r²SCAN predicts that LaRhPdSnSb (P4/nmm) has a CIE 1976 lightness of 70, a CIELAB a* of 1, a colour coordinate b* of 3 and a C*ab of 3.

r²SCAN predicts that Ca2TiTaN4 (P2/m) has a CIE 1976 lightness of 58, a CIELAB a* of -7, a colour coordinate b* of -8 and a C*ab of 11.

r²SCAN predicts that Sc3Ru3Sn2Si (P-62m) has a CIE 1976 lightness of 75, a CIELAB a* of 5, a colour coordinate b* of -3 and a C*ab of 5.

r²SCAN gives hollandite KRu4O8 a CIE 1976 lightness of 55, a CIELAB a* of 11, a colour coordinate b* of 8 and a C*ab of 13.